Simulation summary

orthorhombic Na₅VS₄ (#61) was studied in HSE06, where its conventional cell volume (Z = 8) equals 1962 Å³.
Within SevenNet-l3i5 (machine-learned potential), hexagonal SnS₂ (#180) is found to have a unit cell volume (9 atoms) of 336.3 Å³.
Within r2SCAN, monoclinic ScCu₃In₂O₆ (#12) is found to have a unit cell volume (Z = 2) of 321.4 Å³ and a volume per atom of 13.39 Å³.
tetragonal Mn₃Pt₁₂Ga (#123) was studied in r2SCAN, where its unit-cell volume equals 239.0 Å³ and its number of formula units Z equals 1.
tetragonal AuI (#138) was studied in r²SCAN+D3, where its unit cell volume (Z = 4) equals 258.6 Å³ and its volume per atom equals 32.33 Å³.
CsSnI₂Br perovskite (#123) was studied in r2SCAN, where its cell volume V (Z = 1) equals 228.3 Å³ and its volume per atom equals 45.66 Å³.
tetragonal YZnNiPb₂ (#119) was studied in r2SCAN, where its unit cell volume (10 atoms) equals 221.7 Å³ and its volume per atom equals 22.17 Å³.
Mo5Al (C2/m) was studied in PBEsol, where its unit cell volume equals 182.1 Å³ and its number of atoms in the cell equals 12.
Within PBE+D3(BJ), trigonal TiSSe (#156) is found to have a conventional cell volume (Z = 1) of 58.10 Å³.
Within HSE06, orthorhombic Hf₂ZrTiO₈ (#35) is found to have a volume of the conventional unit cell of 286.6 Å³ and a number of atoms in the cell of 24.
Within SevenNet-l3i5 (machine-learned potential), rhombohedral V₃Mo₃Sn₂ (#148) is found to have a unit cell volume (hexagonal axes) of 772.3 Å³ and a number of atoms in the cell of 48.
Tl2TeCl4IBr (I4) was studied in r2SCAN, where its unit cell volume equals 581.3 Å³ and its number of formula units Z equals 2.